PET-OMat-S (machine-learned potential) run on ScRh4In3 (space group C2/m) finished: unit cell volume = 269.5 Å³, number of formula units Z = 2, volume per atom = 16.84 Å³
DFT (r2SCAN) run on Y2MnCoSi2 (space group P4/nmm) finished: unit cell volume = 219.5 Å³, number of atoms in the cell = 12
PET-MAD-S 1.6 (machine-learned potential) run on InGaAl8As4P6 (space group Pm) finished: unit cell volume = 438.4 Å³, number of formula units Z = 1, volume per atom = 21.92 Å³
r2SCAN+rVV10 run on K4Na2BiP (space group P-6m2) finished: unit cell volume = 273.5 Å³, number of formula units Z = 1
hybrid DFT (HSE06) run on MgCdSi2Sb4 (space group I-4) finished: unit cell volume = 482.3 Å³, number of formula units Z = 2, volume per atom = 30.14 Å³
hybrid DFT (HSE06) run on AcZn3N3 (space group R-3) finished: unit cell volume (hexagonal axes) = 606.5 Å³, number of formula units Z = 6
PBE0 run on LiBF4 (space group I41/amd) finished: unit cell volume (24 atoms) = 242.6 Å³
DFT (LDA) run on CsRbW4O12 (space group F-43m) finished: unit cell volume = 1083 Å³, number of formula units Z = 4
PET-OMAD-S (machine-learned potential) run on ZrSiC2 (space group P3m1) finished: unit cell volume = 158.2 Å³, number of atoms in the cell = 12
PET-OMat-S (machine-learned potential) run on Ti3SiO8 (space group C2/m) finished: unit cell volume = 239.7 Å³, number of formula units Z = 2, volume per atom = 9.988 Å³
hybrid DFT (HSE06) run on HfNi6Sn (space group P-6m2) finished: unit cell volume (Z = 1) = 100.3 Å³, volume per atom = 12.54 Å³
rev-vdW-DF2 run on In4Se3S (space group P-6m2) finished: unit cell volume = 467.5 Å³, number of formula units Z = 2
DFT (PBEsol) run on LiSe (space group Cmce) (remark: doubtful: it relaxed to a cell whose proportions differ from the given one's by over 8%) finished: unit cell volume (16 atoms) = 291.7 Å³
MACE-MPA-0 (machine-learned potential) run on MgHgIn4S8 (space group F-43m) finished: unit cell volume (56 atoms) = 1313 Å³
DFT (r2SCAN) run on γ-Si3N4 (space group Fd-3m) finished: unit cell volume (Z = 8) = 461.9 Å³
DFT (PBE) run on ordered Zr0.25Ti0.75N (space group Cmmm) finished: unit cell volume = 165.4 Å³, number of atoms in the cell = 16
DFT (PBEsol) run on Ag5Sn (space group C2/m) finished: unit cell volume (Z = 2) = 211.3 Å³, volume per atom = 17.61 Å³
DFT (LDA) run on L21-TiNi2Al finished: unit cell volume (16 atoms) = 192.5 Å³, volume per atom = 12.03 Å³
r2SCAN+U run on Na8Mn4O11 (space group P1) finished: unit cell volume (Z = 1) = 255.3 Å³
DFT (r2SCAN) run on cubic SrSnO3 finished: unit cell volume = 67.27 Å³, number of formula units Z = 1
r2SCAN+U run on Li3CoFeO5 (space group C2) finished: unit cell volume (Z = 4) = 330.8 Å³
DFT (r2SCAN) run on Mg2Ir4In2B (space group I4/mmm) finished: unit cell volume = 273.8 Å³, number of formula units Z = 2, volume per atom = 15.21 Å³
DFT (r2SCAN) run on Ag2ClBr (space group I-42d) finished: unit cell volume = 456.1 Å³, number of formula units Z = 4
DFT (PBEsol) run on Cu2MnSiS3Se (space group Cm) finished: unit cell volume (Z = 2) = 298.6 Å³, volume per atom = 18.66 Å³